DFT results

cubic SnMn3 [#225] by r2SCAN => volume-normalized absorption cross section of a small nanosphere in water (400–700 nm) 15 μm²/μm³, volume-normalized absorption cross section of a small nanosphere in water (700–1350 nm) 5.5 μm²/μm³
orthorhombic Ir2Lu3Ge3 [#63] by r2SCAN => volume-normalized absorption cross section of a small nanosphere in water (400–700 nm) 14 μm²/μm³, volume-normalized absorption cross section of a small nanosphere in water (700–1350 nm) 6.3 μm²/μm³
tetragonal RuFeHf2 [#123] by r2SCAN => volume-normalized absorption cross section of a small nanosphere in water (400–700 nm) 10 μm²/μm³, volume-normalized absorption cross section of a small nanosphere in water (700–1350 nm) 4.9 μm²/μm³
tetragonal SnInSc2 [#123] by r2SCAN => volume-normalized absorption cross section of a small nanosphere in water (400–700 nm) 14 μm²/μm³, volume-normalized absorption cross section of a small nanosphere in water (700–1350 nm) 6.7 μm²/μm³
CaCu5-type Pt5Sr by r2SCAN => volume-normalized absorption cross section of a small nanosphere in water (400–700 nm) 15 μm²/μm³, volume-normalized absorption cross section of a small nanosphere in water (700–1350 nm) 4.1 μm²/μm³
hexagonal GaNi3Te2 [#194] by r2SCAN+rVV10 => volume-normalized absorption cross section of a small nanosphere in water (400–700 nm) 17 μm²/μm³, volume-normalized absorption cross section of a small nanosphere in water (700–1350 nm) 9.9 μm²/μm³
La6AuGa [I4/mmm] by r2SCAN => volume-normalized absorption cross section of a small nanosphere in water (400–700 nm) 15 μm²/μm³, volume-normalized absorption cross section of a small nanosphere in water (700–1350 nm) 3.1 μm²/μm³
HoRuB4 [Pbam] by r2SCAN => volume-normalized absorption cross section of a small nanosphere in water (400–700 nm) 11 μm²/μm³, volume-normalized absorption cross section of a small nanosphere in water (700–1350 nm) 5.8 μm²/μm³
cubic InCuNiTi [#216] by r2SCAN => volume-normalized absorption cross section of a small nanosphere in water (400–700 nm) 11 μm²/μm³, volume-normalized absorption cross section of a small nanosphere in water (700–1350 nm) 6.2 μm²/μm³
orthorhombic PtNa3H4 [#63] by r2SCAN => volume-normalized absorption cross section of a small nanosphere in water (400–700 nm) 35 μm²/μm³, volume-normalized absorption cross section of a small nanosphere in water (700–1350 nm) 5.0 μm²/μm³
C10H4AgN2S8 [Pnnm] by r2SCAN+rVV10 => volume-normalized absorption cross section of a small nanosphere in water (400–700 nm) 2.6 μm²/μm³, volume-normalized absorption cross section of a small nanosphere in water (700–1350 nm) 5.3 μm²/μm³
orthorhombic Np2MnN3 [#71] by r2SCAN => volume-normalized absorption cross section of a small nanosphere in water (400–700 nm) 13 μm²/μm³, volume-normalized absorption cross section of a small nanosphere in water (700–1350 nm) 6.0 μm²/μm³
orthorhombic NbTiB2 [#38] by r2SCAN => volume-normalized absorption cross section of a small nanosphere in water (400–700 nm) 13 μm²/μm³, volume-normalized absorption cross section of a small nanosphere in water (700–1350 nm) 5.0 μm²/μm³
bcc Na by r2SCAN => volume-normalized absorption cross section of a small nanosphere in water (400–700 nm) 190 μm²/μm³, volume-normalized absorption cross section of a small nanosphere in water (700–1350 nm) 1.0 μm²/μm³
orthorhombic CuTi3O [#63] by r2SCAN => volume-normalized absorption cross section of a small nanosphere in water (400–700 nm) 15 μm²/μm³, volume-normalized absorption cross section of a small nanosphere in water (700–1350 nm) 4.1 μm²/μm³
tetragonal Zn5Ir2RhMg2 [#127] by r2SCAN => volume-normalized absorption cross section of a small nanosphere in water (400–700 nm) 18 μm²/μm³, volume-normalized absorption cross section of a small nanosphere in water (700–1350 nm) 7.2 μm²/μm³
orthorhombic PdMg4Ca [#51] by r2SCAN => volume-normalized absorption cross section of a small nanosphere in water (400–700 nm) 24 μm²/μm³, volume-normalized absorption cross section of a small nanosphere in water (700–1350 nm) 3.7 μm²/μm³
Rh6ZnP4 [P-6m2] by r2SCAN => volume-normalized absorption cross section of a small nanosphere in water (400–700 nm) 11 μm²/μm³, volume-normalized absorption cross section of a small nanosphere in water (700–1350 nm) 5.1 μm²/μm³
orthorhombic Ni5CaSi2 [#71] by r2SCAN => volume-normalized absorption cross section of a small nanosphere in water (400–700 nm) 21 μm²/μm³, volume-normalized absorption cross section of a small nanosphere in water (700–1350 nm) 4.7 μm²/μm³
hexagonal Rh3PrB2 [#191] by r2SCAN => volume-normalized absorption cross section of a small nanosphere in water (400–700 nm) 17 μm²/μm³, volume-normalized absorption cross section of a small nanosphere in water (700–1350 nm) 4.1 μm²/μm³
monoclinic Zn2Rh4Ba3 [#12] by r2SCAN => volume-normalized absorption cross section of a small nanosphere in water (400–700 nm) 16 μm²/μm³, volume-normalized absorption cross section of a small nanosphere in water (700–1350 nm) 4.3 μm²/μm³
monoclinic ZnIrLa2 [#11] by r2SCAN => volume-normalized absorption cross section of a small nanosphere in water (400–700 nm) 18 μm²/μm³, volume-normalized absorption cross section of a small nanosphere in water (700–1350 nm) 6.2 μm²/μm³
monoclinic RuZrSc3 [#12] by r2SCAN => volume-normalized absorption cross section of a small nanosphere in water (400–700 nm) 15 μm²/μm³, volume-normalized absorption cross section of a small nanosphere in water (700–1350 nm) 4.9 μm²/μm³
orthorhombic Au2Ca [#74] by r2SCAN => volume-normalized absorption cross section of a small nanosphere in water (400–700 nm) 25 μm²/μm³, volume-normalized absorption cross section of a small nanosphere in water (700–1350 nm) 11 μm²/μm³